Crystal, Space group, Case, Theory, Remark, Result
NbPt₅Al₄, Pmmm, -, DFT-r2SCAN, -, density of states at the Fermi energy including spin-orbit interaction 0.42 per eV per atom; cohesive energy with SOC 5.55 eV/atom
Ba₂ZnCu, P4/mmm, -, DFT-r2SCAN, doubtful, mean carrier speed at the Fermi energy 3.674 10⁵ m/s
La₂SiO₅, C2/c, -, DFT-r2SCAN, -, electron effective mass for density of states calculations 0.84 m₀; effective density of states for electrons at T = 300 K 1.9e+19 cm^-3; spacing of the two lowest CBs 0.42 eV; hole effective mass 2.6 m₀; density of states effective mass of holes 3.5 m₀; effective density of states in the valence band at 300 K 1.6e+20 cm^-3
LiCeTe₂, R-3m, -, r²SCAN+rVV10 shifted to the HSE06 gap, -, "computed E_onset − Eg 0.57 eV; direct absorption onset at α = 10 μm⁻¹ 3.39 eV; α_dir(589 nm) 0.097 per μm; ideal solar cell efficiency η (thickness L = 0.5 μm, direct absorption) 8.9 %"
ZrTeHI, R3m, -, r²SCAN+D3(BJ), -, average electron effective mass 0.66 m₀
CuInHfS₃ (010), Cmcm, -, r²SCAN+rVV10, -, E_surf 0.32 J m-2
Lu6In5GaO18, Cm, -, r²SCANh, -, "computed smallest direct band-gap energy Eg,dir 3.42 eV; computed E_gap with SO coupling 3.26 eV; ρ 8.34 g/cm^3; decomposition energy ΔEd (compound minus competing phases) 28 meV/atom"
BaPd(010)/TaRuSb(110), -, -, r²SCAN+rVV10 with HSE06 band edges, this method failed a lab check: a barrier's change between two metals on one substrate, n-SBH 0.712 eV; p-SBH 0.535 eV
SrRhNiGa2, I-4m2, -, rSCAN, -, computed energy gap 0.00 eV
FeAlO(PO₄), P2₁/c, -, r²SCAN+U and HSE06, -, strongest IR peak position 1099 1/cm; band strength A of the most intense IR absorption 902 km/mol; combined IR intensity of all vibrational modes 5550 km/mol; wavenumber of the highest-lying longitudinal polar phonon 1221 1/cm
Ti₄Ir₃Pd, Pmma, -, DFT-r2SCAN, -, worst-axis ρ0λ 18.7 ×10⁻¹⁶ Ω m²
Mg₈Ni₁₅PtO₂₄, Cmm2, -, r²SCAN+U, -, volume 9.4 A^3/atom
Cs₂NiIrO₆, P-3m1, -, r²SCAN+U, -, magnetic moment per atom 0.00 μB per atom
Ti₂FePdCu₂Al₂, P-4m2, -, DFT-r2SCAN, -, Ti 3d PDOS at EF (states/eV/Ti atom) 1.30; Fe 3d PDOS at EF (states/eV/Fe atom) 0.40; Pd 4d PDOS at EF (states/eV/Pd atom) 0.20; Cu 3d PDOS at EF (states/eV/Cu atom) 0.23; Al 3p PDOS at EF (states/eV/Al atom) 0.34
RbLaBe2F8, R-3, -, DFT-r2SCAN, -, Rb 4p electron count per atom (filled states) 5.9; centroid of the occupied Rb 4p PDOS (E_VBM = 0) -6.43 eV; La 5d electron count per atom (filled states) 0.8; centroid of the occupied La 5d PDOS (E_VBM = 0) -3.14 eV; La 4f electron count per atom (filled states) 0.2; centroid of the occupied La 4f PDOS (E_VBM = 0) -2.28 eV
Sc₂Rh₄Pt₂B (101), I4/mmm, 18.4 Å thin film, DFT-r2SCAN, -, avg. NN distance rNN 2.227 Å; slab thickness between the outermost nuclei 16.18 Å; separation of the closest pair of atoms 2.035 Å